| crystal | symmetry | case | method | remark | result |
|---|---|---|---|---|---|
| MoNi2Si3 | Pmc2_1 | - | PBEsol+SOC | - | near-Fermi-level density of states (DOS, window half-width ≈ 0.4 eV) 0.269 states/eV per atom |
| CaRhIn | Pnma | - | vdW-DF-cx | - | near-Fermi-level density of states (DOS, window half-width ≈ 0.4 eV) 0.503 states/eV per atom |
| PdCo6Sn4 | P3m1 | - | PBEsol | - | near-Fermi-level density of states (DOS, window half-width ≈ 0.4 eV) 1.099 states/eV per atom; spin polarization near EF -51.66 %; maximum local spin moment 1.483 μ_B |
| Nb4TaW | P2/m | - | HSE06 | - | near-Fermi-level density of states (DOS, window half-width ≈ 0.4 eV) 0.988 states/eV per atom; highest phonon frequency at q = 0 for the cell used in the calculation 216.1 cm⁻¹ |
| MnW5 | Cmmm | no spin | PBEsol | - | near-Fermi-level density of states (DOS, window half-width ≈ 0.4 eV) 0.910 states/eV per atom |
| BaAl2Ge2 | Fmmm | - | r²SCAN | doubtful: it relaxed to a cell whose proportions differ from the given one's by over 8% | near-Fermi-level density of states (DOS, window half-width ≈ 0.4 eV) 0.201 states/eV per atom |
| MoZr5N5 | C2/m | on the lattice of HfZr5N5 | MS-B86bl | - | near-Fermi-level density of states (DOS, window half-width ≈ 0.4 eV) 0.506 states/eV per atom |
| Nb3VSe8 | P-6m2 | - | PBEsol | - | near-Fermi-level density of states (DOS, window half-width ≈ 0.4 eV) 0.666 states/eV per atom; spin polarization near EF -5.64 %; maximum local spin moment 1.173 μ_B |
| Cr2GaC MAX phase | - | Cu-on-Ga substitution, 1 in 8 | r²SCAN | - | near-Fermi-level density of states (DOS, window half-width ≈ 0.4 eV) 0.765 states/eV per atom |
| YSnSe2O | Cmme | Lu substituting for Y, 1 in 6 | HSE06+D3(BJ) | - | near-Fermi-level density of states (DOS, window half-width ≈ 0.4 eV) 0.129 states/eV per atom |
| TaW3S4Se4 | Imm2 | - | LDA | - | near-Fermi-level density of states (DOS, window half-width ≈ 0.4 eV) 0.280 states/eV per atom |
| Y2Rh2Zn | Immm | - | WC | - | near-Fermi-level density of states (DOS, window half-width ≈ 0.4 eV) 0.530 states/eV per atom |
| Pt3SeTe5 | P31m | neutral Te-on-Pt antisite, 27-atom cell | r²SCAN | - | near-Fermi-level density of states (DOS, window half-width ≈ 0.4 eV) 0.382 states/eV per atom |
| Y5Ir2Ga | Fmmm | Hf-on-Y substitution (3-fold site), 1 in 20 | vdW-DF | - | near-Fermi-level density of states (DOS, window half-width ≈ 0.4 eV) 0.950 states/eV per atom |
| BaHg2 | Imma | Ga-on-Hg substitution, 1 in 16 | r²SCAN | - | near-Fermi-level density of states (DOS, window half-width ≈ 0.4 eV) 0.691 states/eV per atom |
| ScRuCo2C | P4/mmm | - | PBEsol | - | near-Fermi-level density of states (DOS, window half-width ≈ 0.4 eV) 0.549 states/eV per atom; spin polarization near EF -22.88 %; maximum local spin moment 0.513 μ_B |
| ZrAu2CuZn2 | C2/m | - | HSE06 | - | near-Fermi-level density of states (DOS, window half-width ≈ 0.4 eV) 0.445 states/eV per atom |
| MgY8S4 | C2/m | neutral Mg-on-Y antisite (site 1 of 2), 26-atom cell | SG4 | - | near-Fermi-level density of states (DOS, window half-width ≈ 0.4 eV) 0.754 states/eV per atom |
| Hf2Ge | I4/mcm | Cd substituting for Ge, 1 in 8 | PBEsol | - | near-Fermi-level density of states (DOS, window half-width ≈ 0.4 eV) 0.584 states/eV per atom |
| Ba3LaTi4O12 | P4/mmm | neutral O vacancy (site 1 of 3), 40-atom cell | HSE06 | - | near-Fermi-level density of states (DOS, window half-width ≈ 0.4 eV) 0.212 states/eV per atom |
| TaRu3IrCo3 | P-4m2 | neutral vacancy on the Ir sublattice, 32-atom cell | r²SCAN | - | near-Fermi-level density of states (DOS, window half-width ≈ 0.4 eV) 1.206 states/eV per atom |
| Ti4CO5 | P-1 | neutral O vacancy (site 1 of 3), 30-atom cell | r²SCAN | - | near-Fermi-level density of states (DOS, window half-width ≈ 0.4 eV) 0.361 states/eV per atom |
| ScCu2Zn | Fm-3m | - | LDA | - | near-Fermi-level density of states (DOS, window half-width ≈ 0.4 eV) 0.564 states/eV per atom |
| ZrMn2Cu3 | P4/mmm | - | PBEsol | - | near-Fermi-level density of states (DOS, window half-width ≈ 0.4 eV) 0.952 states/eV per atom; maximum local spin moment 3.334 μ_B |